Computed values

Compound & Space group & System & Theory & Result \\
\hline
Mn$_2$VGa & Fm$\bar{3}$m & - & PBEsol+DMFT at 600 K with a fixed double counting & magnetic-ion character at the poorer band edge in DMFT, set to 0 if gapless or if a wide band determines the gap 0.00 %; DMFT average long-lived local moment per Mn atom 1.69 μB \\
RuOs$_2$O$_6$ & P4$_2$/mnm & double counting: following, bands: pbesol, kelvin: 600 & PBEsol+DMFT at 600 K with no U on the anions & magnetic-ion character at the poorer band edge in DMFT, set to 0 if gapless or if a wide band determines the gap 0.00 % \\
Cu$_9$GeV$_3$Se$_{12}$ & Cmm2 & double counting: fixed, bands: pbesol, kelvin: 600 & PBEsol+DMFT at 600 K with a fixed double counting & magnetic-ion character at the poorer band edge in DMFT, set to 0 if gapless or if a wide band determines the gap 0.00 % \\
Fe$_2$Co & I4/mmm & - & r2SCAN+DMFT at 600 K with a fixed double counting & magnetic-ion character at the poorer band edge in DMFT, set to 0 if gapless or if a wide band determines the gap 0.00 %; DMFT average long-lived local moment per Fe atom 2.05 μB \\
D019 Mn$_3$Ge & - & - & PBEsol+DMFT at 600 K with a fixed double counting & magnetic-ion character at the poorer band edge in DMFT, set to 0 if gapless or if a wide band determines the gap 0.00 %; DMFT average long-lived local moment per Mn atom 2.85 μB \\
MnRh$_4$ & I4/m & - & PBEsol+DMFT at 600 K with a fixed double counting & magnetic-ion character at the poorer band edge in DMFT, set to 0 if gapless or if a wide band determines the gap 0.00 % \\
HfTiCr$_2$Mn$_2$ & Imm2 & double counting: fixed, bands: pbesol, kelvin: 600 & PBEsol+DMFT at 600 K with a fixed double counting & magnetic-ion character at the poorer band edge in DMFT, set to 0 if gapless or if a wide band determines the gap 0.00 % \\
Nb$_4$VN$_6$ & P6$_3$22 & double counting: fixed, bands: r2scan, kelvin: 600 & r2SCAN+DMFT at 600 K with a fixed double counting & magnetic-ion character at the poorer band edge in DMFT, set to 0 if gapless or if a wide band determines the gap 0.00 % \\
Co4Ni3B3 & P63mc & double counting: fixed, bands: r2scan, kelvin: 600 & r2SCAN+DMFT at 600 K with a fixed double counting & magnetic-ion character at the poorer band edge in DMFT, set to 0 if gapless or if a wide band determines the gap 0.00 % \\
LiNbFe2P2 & P4/nmm & double counting: fixed, bands: r2scan, kelvin: 600 & r2SCAN+DMFT at 600 K with a fixed double counting & magnetic-ion character at the poorer band edge in DMFT, set to 0 if gapless or if a wide band determines the gap 0.00 % \\
Nb$_8$Fe$_7$IrSb$_8$ & F$\bar{4}$3m & double counting: fixed, bands: r2scan, kelvin: 600 & r2SCAN+DMFT at 600 K with a fixed double counting & magnetic-ion character at the poorer band edge in DMFT, set to 0 if gapless or if a wide band determines the gap 0.00 % \\
α-Sr$_2$CrO$_4$ & - & - & r2SCAN+DMFT at 600 K & magnetic-ion character at the poorer band edge in DMFT, set to 0 if gapless or if a wide band determines the gap 0.00 % \\
Ba$_2$Ru$_3$O$_{10}$ & C2/m & double counting: fixed, bands: r2scan, kelvin: 600 & r2SCAN+DMFT at 600 K with a fixed double counting & magnetic-ion character at the poorer band edge in DMFT, set to 0 if gapless or if a wide band determines the gap 0.00 % \\